Computed values

Crystal; Space group; Case; Functional; Remark; Result
NaCdIrH6; F-43m, no. 216; at p = 7.5 GPa; LDA; -; lowest ω_opt(Γ) (< 0 if imaginary) 103.2 1/cm
K2AlInO4; P2/m, no. 10; with the lattice vectors of K2ScInO4; r2SCAN+D3(BJ); -; "lowest ω_opt(Γ) (< 0 if imaginary) -60.21 1/cm; average high-frequency dielectric constant 3.407; long-wavelength index of refraction (isotropic average) 1.846"
In4Al3Sb4As3; R3m, no. 160; -; MACE-MPA-0 (machine-learned potential); -; lowest ω_opt(Γ) (< 0 if imaginary) 21.48 1/cm
PdAuIn2; P4/mmm, no. 123; -; SevenNet-l3i5 (machine-learned potential); doubtful: it relaxed to a cell whose proportions differ from the given one's by over 8%; lowest ω_opt(Γ) (< 0 if imaginary) 37.27 1/cm
AuAl3P4; P3m1; -; SG4; -; lowest ω_opt(Γ) (< 0 if imaginary) 46.14 1/cm
Cd3In2GaP3Se3; Cm; +1.6% biaxial strain in the (010) plane; PBEsol; -; lowest ω_opt(Γ) (< 0 if imaginary) 45.51 1/cm
Lu3ScS8; P1, no. 1; -; r²SCAN; -; "lowest ω_opt(Γ) (< 0 if imaginary) 67.12 1/cm; average high-frequency dielectric constant 6.857; long-wavelength index of refraction (isotropic average) 2.619"
Ta6NiPt; Pm-3; -; r²SCAN; -; lowest ω_opt(Γ) (< 0 if imaginary) 93.88 1/cm
Nb5Cr; Cmmm; -; HSE06; -; lowest ω_opt(Γ) (< 0 if imaginary) 120.7 1/cm
TiV2Sb; P42/mmc; -; PBEsol; -; lowest ω_opt(Γ) (< 0 if imaginary) 87.50 1/cm
YZn2GaAl; Imm2, no. 44; -; PBEsol; -; "lowest ω_opt(Γ) (< 0 if imaginary) 95.38 1/cm; electron-phonon interaction constant lambda 0.182; electronic mean free path ℓ at 300 K 19.70 nm"
NiAs-type MgTe; -; +1.5% shear, axes [1-100] and [11-20]; r²SCAN; -; "lowest ω_opt(Γ) (< 0 if imaginary) 92.34 1/cm; average high-frequency dielectric constant 7.589; long-wavelength index of refraction (isotropic average) 2.755"
gupeiite (Fe3Si); -; -0.8% axial strain in the [001] direction; PBEsol; -; lowest ω_opt(Γ) (< 0 if imaginary) 264.8 1/cm
CdScSbTe; R3m; -; PBEsol; -; lowest ω_opt(Γ) (< 0 if imaginary) 23.11 1/cm
CuZnGe; F-43m; on the lattice of AuZnGe; AM05; -; lowest ω_opt(Γ) (< 0 if imaginary) 92.54 1/cm
SrCr2C2; I4/mmm, no. 139; -; r²SCAN; -; lowest ω_opt(Γ) (< 0 if imaginary) 74.87 1/cm